Calculated properties

We ran r2SCAN+U on Nb3V2O6 (space group P63/mcm) and found that its magnetic moment is 0.00 μB/formula unit.

We ran r2SCAN+rVV10 on N4P2Pb (space group Pna21, No. 33) and found that its magnetic moment is 0.00 μB/formula unit.

We ran r2SCAN+U on NiO6SnTe (space group P-31c, No. 163) and found that its magnetic moment is 0.00 μB/formula unit.

We ran PBEsol on GaO(OH) (space group R3m) and found that its magnetic moment is 0.00 μB/formula unit.

When CCoFe2La (space group P4/mmm, No. 123) is calculated with HSE06 (remark: doubtful: the cell isn't fully relaxed; another spin order may be lower), the magnetic moment is 6.28 μB/formula unit.

We ran rev-vdW-DF2 on Bi2Sr2Te5 (space group P-3m1, No. 164) and found that its magnetic moment is 0.00 μB/formula unit.

We ran PBE on FeNi2Pt (space group P2/m, No. 10) (remark: another spin order may be lower) and found that its magnetic moment is 4.53 μB/formula unit.

When Cu3Ni2SnZn4 (space group R3m, No. 160) is calculated with HSE06, the magnetic moment is 0.00 μB/formula unit.

When GeIr3O12Rb2 (space group R-3m, No. 166) is calculated with r2SCAN, the magnetic moment is 0.00 μB/formula unit.

When alpha-manganese(II) selenide (space group Fm-3m, No. 225) is calculated with LDA (remark: not the ground state), the magnetic moment is 3.93 μB/formula unit.

When La2Sn3SrZn3 (space group P63/mcm, No. 193) is calculated with r2SCAN, the magnetic moment is 0.74 μB/formula unit.

We ran PBEsol on La3FeAl2O9 (space group Cmmm) (remark: another spin order may be lower) and found that its magnetic moment is 1.29 μB/formula unit.